DFT results

r²SCAN run on CuPSe (Pnma) finished: volume of the conventional unit cell = 232.1 Å³, number of atoms in the cell = 12
r²SCAN0 run on thortveitite-type Sc₂Si₂O₇ finished: volume of the conventional unit cell (Z = 2) = 249.5 Å³, volume per atom = 11.34 Å³
r²SCAN run on RbSeO₂F (Pnma, #62) finished: volume of the conventional unit cell = 377.6 Å³, number of formula units Z = 4
LDA run on MgGeAs2 (I-42d) finished: volume of the conventional unit cell (Z = 4) = 383.7 Å³
r²SCAN run on potassium hafnium oxide (K₂HfO₃) (C2/m, #12) finished: volume of the conventional unit cell (Z = 4) = 365.8 Å³
PET-OMat-S (machine-learned potential) run on intermetallic CdZn (Fd3̄m, #227) finished: volume of the conventional unit cell = 312.1 Å³, number of formula units Z = 8
r²SCAN+rVV10 run on CuRb₂Cl₃F (Amm2, #38) finished: volume of the conventional unit cell (14 atoms) = 383.9 Å³, volume per atom = 27.42 Å³
GGA-PBEsol run on ordered In₀.₅Ga₀.₅Sb (P4̄m2, #115) finished: volume of the conventional unit cell = 100.0 Å³, number of atoms in the cell = 4
GGA-PBEsol run on manganese nitride (Mn₄N) (Pm3̄m, #221) (remark: doubtful) finished: volume of the conventional unit cell = 50.21 Å³, number of atoms in the cell = 5
GGA-PBEsol run on InKSTe (Cc, #9) finished: volume of the conventional unit cell = 534.1 Å³, number of formula units Z = 4
optB88-vdW run on La10OSe14 (I41/acd) finished: volume of the conventional unit cell = 5396 Å³, number of atoms in the cell = 200, volume per atom = 26.98 Å³
PET-OMat-S (machine-learned potential) run on PdPt2SbTe (P21/m) finished: volume of the conventional unit cell (10 atoms) = 210.0 Å³, volume per atom = 21.00 Å³
r²SCAN run on Ga2SiO3 (P-1) finished: volume of the conventional unit cell = 362.6 Å³, number of formula units Z = 4
r²SCAN+rVV10 run on barium lead iodide (BaPbI) (P4/nmm, #129) finished: volume of the conventional unit cell = 234.6 Å³, number of formula units Z = 2
r²SCAN+U run on hexagonal perovskite CoRbCl₃ (P6₃/mmc, #194) finished: volume of the conventional unit cell (10 atoms) = 257.4 Å³
PET-OMat-S (machine-learned potential) run on Ca2LiAuIn4 (Amm2) finished: volume of the conventional unit cell (Z = 2) = 393.4 Å³